compound, symmetry, case, theory, remark, result, expt.
ZnIn2VO6, No. 1, T = 300 K, r2SCAN+U, -, frequency below which heat is carried in 100 nm grains (50%) 71 cm-1; frequency below which heat is carried in 100 nm grains (90%) 184 cm-1, -
Rb2UBr4Cl2, C2/m, -, DFT-HSE06, -, calculated least direct gap 3.00 eV, -
La2SnP, Cmcm, -, r2SCAN+rVV10, -, absorption of a small sphere in water (400 to 700 nm) 12 μm²/μm³; absorption of a small sphere in water (700 to 1350 nm) 6.5 μm²/μm³, -
Ag2TiF6, No. 136, -, DFT-r2SCAN, -, energy above hull 11 meV/atom; cohesive energy 4.34 eV/atom; density 4.51 g/cm³, -
Nb2Ru3In2, R-3m, -, DFT-r2SCAN, -, resistivity times mean free path along worst axis 20.5 ×10⁻¹⁶ Ω m², -
Tl2ScInO6, No. 146, -, DFT-r2SCAN, -, quadrupole coupling size (In) 37.8 MHz; highest NQR line (In) 6.30 MHz, -
SrGa2Te4, No. 97, -, r2SCAN+rVV10, -, energy above hull 11 meV/atom; cohesive energy 3.44 eV/atom; density 5.38 g/cm³; formation energy with spin-orbit coupling -0.858 eV/atom, -
BiScO3, No. 62, -, DFT-r2SCAN, -, energy above hull 36 meV/atom; cohesive energy 5.50 eV/atom; density 7.67 g/cm³; formation energy with spin-orbit coupling -2.439 eV/atom, -
RaCaSn, No. 62, -, r2SCAN shifted to the HSE06 gap, -, refractive index at 589 nm (along a) 3.73; refractive index at 589 nm (along b) 3.57; refractive index at 589 nm (along c) 3.63, -
BiPt3O8, No. 186, -, DFT-r2SCAN, "metallic, and in good metals electrons carry most of the heat", bulk over shear modulus 2.46; longitudinal sound speed 4.03 km/s; transverse sound speed 2.07 km/s; mean sound speed 2.32 km/s; Debye temperature 290 K; minimum lattice thermal conductivity 0.80 W/(m K), -
IrIn6Bi2, No. 38, -, r2SCAN+rVV10, -, colour CIELAB (L*) 86; colour CIELAB (a*) 0.00; colour CIELAB (b*) 1; colour CIELAB (C*) 1, -
Y2UPuO8, No. 47, -, DFT-HSE06, -, calculated band gap 2.39 eV, -
K2Zn(CN)4, No. 227, -, BEEF-vdW, -, bulk modulus 18 GPa, -
Bi2NiAlO6, No. 146, -, DFT-r2SCAN, -, Neel temperature 60 K; mean field temperature 78 K; Curie Weiss temperature -82 K, -
SrCa2V2O8, No. 148, -, DFT-HSE06, -, electronic permittivity 3.52; refractive index 1.88; birefringence 0.002; reflectance below the gap 0.093; electronic polarisability 18.5 Å³ per formula unit, -
HfCr4Al, No. 216, -, DFT-r2SCAN, -, states at the Fermi level per eV per atom of its element (Hf 5d) 1.16; states at the Fermi level per eV per atom of its element (Cr 3d) 1.02; states at the Fermi level per eV per atom of its element (Al 3p) 0.24, -
Ca5Sn2Bi6, No. 55, -, r2SCAN+rVV10, -, nearest neighbours (Sn–Bi) 2.92 Å; nearest neighbours (Ca–Bi) 3.24 Å, -
BiSiTe3, No. 148, -, r2SCAN+rVV10 with HSE06 band edges, -, p type limit above valence band -0.35 eV, -
La3Sc2Ga4, No. 12, -, DFT-r2SCAN, "metallic, and in good metals electrons carry most of the heat", bulk over shear modulus 1.85; longitudinal sound speed 4.16 km/s; transverse sound speed 2.33 km/s; mean sound speed 2.60 km/s; Debye temperature 261 K; minimum lattice thermal conductivity 0.56 W/(m K), -
VSnPtS6, No. 8, "neutral missing S atom (next to 2 Sn and 1 V), 27-site supercell", PBEsol+DMFT, -, largest lasting moment of a d shell in the paramagnet 2.100 μB; largest instantaneous moment of a d shell 2.478 μB, -
Co2MnGe, Fm-3m, "(111) surface, ending in half a plane of Mn over Co", DFT-r2SCAN, -, moment within spheres of topmost atoms (Mn) 3.82 μB; moment within spheres of topmost atoms (Co) 1.47 μB, -
La3Pd3Pt, Imm2, -, DFT-r2SCAN, -, bulk modulus 80 GPa, -
La2ScAlO6, No. 14, missing Sc atom, r2SCAN with HSE06 band edges, further charges may be stable, transition level above valence band (+1/-3) 1.18 eV; transition level below conduction band (+1/-3) 4.73 eV, -
Rb2BiSbO4, No. 5, -, RS-DDH+SOC, -, calculated smallest direct gap 3.812 eV, -
RuTiAl, I4mm, +2.25% shear strain between [110] and [001], TM, -, net magnetic moment 0.26 μB/atom, -
Ba3CdTa2O9, No. 164, conduction-band electrons, r2SCAN with spin–orbit coupling, -, highest power factor over relaxation time (300 K) 8.9 ×10¹⁰ W/(m K² s); highest power factor over relaxation time (600 K) 28 ×10¹⁰ W/(m K² s); highest power factor over relaxation time (900 K) 43 ×10¹⁰ W/(m K² s), -
Ca2YAgS4, No. 10, -, DFT-r2SCAN, -, vibrational free energy (50 K) 32 meV/atom; vibrational free energy (100 K) 27 meV/atom; vibrational free energy (200 K) 7 meV/atom; vibrational free energy (298 K) -23 meV/atom; vibrational free energy (600 K) -159 meV/atom; vibrational free energy (1000 K) -399 meV/atom, -
Na4Br3I, No. 121, -, DFT-PBEsol, -, elastic constant C44 3.34 GPa; highest zone-centre vibration of the computed cell 177.2 cm⁻¹; Poisson's ratio (Hill average) 0.439; longitudinal speed of sound in a polycrystal 2.462 km/s; transverse speed of sound in a polycrystal 0.810 km/s; elastic Debye temperature 82.39 K, -
RbNpS3, No. 221, -, r2SCAN+rVV10, -, formation energy -1.50 eV/atom, -
hcp Gd, -, -, vdW-DF2, -, spin moment of Gd 7.18 μB, "ordered moment = 6.44 μB (single crystal, for Gd, local 4f moment by spin density integration, below saturation at unstated measurement temperature, excludes conduction electron polarization, polarized neutron diffraction)"
La3Rh6Ge5, No. 59, -, DFT-r2SCAN, -, states at the Fermi level per eV per atom of its element (La 5d) 0.48; states at the Fermi level per eV per atom of its element (La 4f) 0.067; states at the Fermi level per eV per atom of its element (Rh 4d) 0.34; states at the Fermi level per eV per atom of its element (Ge 4s) 0.031; states at the Fermi level per eV per atom of its element (Ge 4p) 0.29, -
Zr2Zn3In3, Pmmm, -, DFT-r2SCAN, -, states at the Fermi level per eV per atom of its element (Zr 4d) 0.70; states at the Fermi level per eV per atom of its element (Zn 3d) 0.008; states at the Fermi level per eV per atom of its element (In 5s) 0.010; states at the Fermi level per eV per atom of its element (In 5p) 0.14, -